Simulation summary

cubic carbon (C) (Fd-3m); PBE; unit cell volume (8 atoms) 45.77 Å³
monoclinic AuNi<sub>2</sub>PtSi<sub>4</sub> (Pm); PBEsol; unit cell volume 110.7 Å³; number of atoms in the cell 8; volume per atom 13.84 Å³
Zr2PdN (Cmcm); PBEsol; unit cell volume 241.3 Å³; number of formula units Z 4; volume per atom 15.08 Å³
tetragonal LaO<sub>6</sub>Sr<sub>2</sub>Ta (P4/mmm); PBEsol; unit cell volume (Z = 1) 158.7 Å³; volume per atom 15.87 Å³
hexagonal BaMg<sub>3</sub>Te<sub>4</sub> (P6<sub>3</sub>/mmc); r²SCAN; unit cell volume 480.9 Å³; number of formula units Z 2
cubic copper(I) tetracyanoborate (CuBC<sub>4</sub>N<sub>4</sub>) (P-43m); r2SCAN+rVV10; unit cell volume 154.9 Å³; number of formula units Z 1
hexagonal GeHfOs (P-62m); r²SCAN; unit cell volume (Z = 3) 146.3 Å³
monoclinic O<sub>7</sub>Sc<sub>2</sub>Ti<sub>2</sub> (C2/m); r²SCAN; unit cell volume (Z = 2) 287.8 Å³; volume per atom 13.08 Å³
orthorhombic NiPd<sub>2</sub>Sc<sub>6</sub>Zn<sub>3</sub> (Cmmm); PBEsol; unit cell volume (24 atoms) 416.2 Å³
Sc3InGaN5 (R3m); r2SCAN+rVV10; unit cell volume (hexagonal axes) 334.5 Å³; number of atoms in the cell 30
trigonal SSeW (P-3m1); GFN1-xTB (tight binding); unit cell volume (6 atoms) 107.7 Å³; volume per atom 17.94 Å³
rhombohedral S<sub>3</sub>Se<sub>2</sub>Zn<sub>5</sub> (R3m); PBEsol; unit cell volume (hexagonal axes, 30 atoms) 614.2 Å³; volume per atom 20.47 Å³
tetragonal AlAu<sub>4</sub>Zn<sub>2</sub> (I4/mmm); r²SCAN; unit cell volume 238.9 Å³; number of atoms in the cell 14
orthorhombic silver tetrabromomercurate(II) (Ag<sub>2</sub>HgBr<sub>4</sub>) (Cmmm); PBEsol; unit cell volume 365.4 Å³; number of formula units Z 2; volume per atom 26.10 Å³
Cd2HgSeTe2 (I-4m2); PBEsol; unit cell volume (Z = 2) 387.3 Å³
orthorhombic Bi<sub>2</sub>Ra<sub>2</sub>Zn (Ibam); PBEsol; unit cell volume 779.8 Å³; number of atoms in the cell 20